With hybrid DFT (HSE06), we obtain for Nb2CuC MAX phase a N(E) within ~0.2 eV of E_F of 0.526 states/eV per atom.
Calculations on melt-quenched amorphous Ge0.34Te0.4Se0.26 with r2SCAN+rVV10 (remark: a learned potential made the glass; its conductivities tend to be high) yield a Cahill minimum lattice thermal conductivity at 300 K of 0.26 W/m·K, a Cahill minimum lattice thermal conductivity κ_min at high temperature of 0.26 W/m·K, a P-wave velocity V_P of 2.26 km s⁻¹ and a shear wave speed of 1.24 km s⁻¹.
With DFT (r2SCAN), we obtain for CrPd2Au (space group P4/mmm) an abs(m_spin) on Cr (SOC) of 3.61 μB.
Calculations on Cr2SnSe5 (space group C2/m) with r2SCAN+rVV10 yield a maximum magnetic moment on an individual atom of 3.00 μB, a spontaneous magnetization of 0.00 T, an unsigned degree of spin polarisation at E_F of 0.00 % and an energy of the lowest non-ferromagnetic order relative to the ferromagnetic state of -8 meV per magnetic atom.
Calculations on NaAlS2 (space group I-4m2) with DFT (PBEsol) yield a lowest zone-centre optic mode frequency (negative when imaginary) of 92.62 1/cm, a ⟨ε_∞⟩ of 4.620, an orientationally averaged refractive index in the long-wavelength limit of 2.149 and an optical anisotropy Δn (n_e − n_o) of -0.075.
Calculations on As_Ge in ordered Ge0.25Si0.75 (space group P-4m2) (in the growth that favours it most) with r2SCAN with HSE06 band edges yield a defect formation enthalpy with the Fermi energy at midgap of 0.33 eV.
With DFT (r2SCAN), we obtain for ScTiCu4ZnGa (space group P4/mmm) a real part of the relative permittivity at 633 nm of -0.54 and an Im(ε) at 633 nm of 12.
Calculations on CuMgO2 (space group I41/amd) with DFT (r2SCAN) yield a Cu-projected ⟨ω_ph⟩ of 195 1/cm, a Mg-projected ⟨ω_ph⟩ of 350 1/cm and an O-projected ⟨ω_ph⟩ of 410 1/cm.